Computed values

Q: What does PET-OMat-S (machine-learned potential) give for Mg2CdPCl3 in P4/mmm, tetragonal?
A: The cell volume V (7 atoms) is 153.2 Å³.

Task: estimate the GGA-PBE result for Cu.
Answer: unit cell volume 47.55 Å³ and number of atoms in the cell 4

Task: estimate the GGA-PBE result for HfAl in P-6m2.
Answer: cell volume (2 atoms) 39.29 Å³

Task: estimate the rev-vdW-DF2 result for Sr6Cu2AuBi3 in Immm.
Answer: volume of the unit cell (Z = 2) 761.6 Å³

Task: estimate the GGA-PBEsol result for Y2FeAl2Ga4 in I4/mmm.
Answer: volume of the unit cell (18 atoms) 316.0 Å³

Task: estimate the r²SCAN+D4 result for LiBrO4·3H2O in P63mc.
Answer: unit cell volume (30 atoms) 278.4 Å³

Q: What does GGA-PBEsol give for Ba3CdO4 in Cmmm, orthorhombic?
A: The cell volume V is 302.9 Å³ and the number of atoms in the cell is 16.

Q: What does GGA-PBEsol give for Zr3NbC4 in C2/m, monoclinic?
A: The unit-cell volume is 195.8 Å³ and the number of atoms in the cell is 16.

Task: estimate the SevenNet-0 (machine-learned potential) result for PtIrNi in P3m1, trigonal.
Answer: volume of the conventional unit cell 83.55 Å³, number of atoms in the cell 6 and volume per atom 13.92 Å³

Task: estimate the r²SCAN result for NdSb2O4Cl in P4/mmm.
Answer: conventional cell volume (Z = 1) 129.3 Å³

Task: estimate the GGA-PBEsol result for Sr3Mn2O5 in Cmmm, orthorhombic.
Answer: conventional cell volume (20 atoms) 274.0 Å³

Task: estimate the r²SCAN result for WPt8 in I4/mmm, tetragonal.
Answer: conventional cell volume (Z = 2) 274.9 Å³

Q: What does MACE-MPA-0 (machine-learned potential) give for CaSeO4 in P6_222, hexagonal?
A: The unit-cell volume is 309.6 Å³ and the number of atoms in the cell is 18.

Task: estimate the rigid-ion Morse (force field) result for Ni4TiSiO8 in F-43m.
Answer: volume of the unit cell (56 atoms) 563.1 Å³

Task: estimate the GGA-PBE result for ScBN2 in Cm, monoclinic.
Answer: unit cell volume 234.9 Å³ and number of atoms in the cell 24

Task: estimate the r²SCAN+D4 result for Bi2Te3 in C2/m, monoclinic.
Answer: unit cell volume (Z = 2) 353.5 Å³